DFT results

Compound & Space group & Functional & Result \\
\hline
PbSiS4 & P-4m2 & r²SCAN+rVV10 & volume of the conventional unit cell (6 atoms) 143.0 Å³ \\
Cd2 Se5 Zn3 & I-4m2, tetragonal & PET-OMat-S+D3(BJ) (machine-learned potential) & volume of the conventional unit cell 499.0 Å³; number of formula units Z 2; volume per atom 24.95 Å³ \\
TiSiC2 & P63mc & PBEsol & volume of the conventional unit cell 92.45 Å³; number of atoms in the cell 8; volume per atom 11.56 Å³ \\
orthorhombic tridymite (SiO2) & C2221 & SevenNet-0+D3(BJ) (machine-learned potential) & volume of the conventional unit cell 350.7 Å³; number of formula units Z 8 \\
Pd & I4/mmm & PBE & volume of the conventional unit cell (2 atoms) 30.91 Å³; volume per atom 15.46 Å³ \\
C2 In1 Mn6 Zn1 & P4/mmm, tetragonal & PBEsol & volume of the conventional unit cell 111.7 Å³; number of atoms in the cell 10 \\
As1 Ge1 W1 & C2/m, monoclinic & r²SCAN+rVV10 & volume of the conventional unit cell (Z = 4) 200.6 Å³ \\
La2 O4 Si1 Te1 & Pbcm, orthorhombic & r²SCAN+rVV10 & volume of the conventional unit cell 533.8 Å³; number of formula units Z 4 \\
La1 Lu3 S1 Se1 Te2 & Pm, monoclinic & PET-OMAD-S (machine-learned potential) & volume of the conventional unit cell (Z = 1) 199.4 Å³; volume per atom 24.93 Å³ \\
Ni2 Sc1 Si1 & P63/mmc, hexagonal & r²SCAN & volume of the conventional unit cell 108.9 Å³; number of atoms in the cell 8 \\
Co2 Mg1 Si1 & Fm-3m, cubic & SevenNet-0 (machine-learned potential) & volume of the conventional unit cell (Z = 4) 186.4 Å³; volume per atom 11.65 Å³ \\
SrCaPd2Ga4Si2 & C2 & HISS & volume of the conventional unit cell (20 atoms) 374.6 Å³; volume per atom 18.73 Å³ \\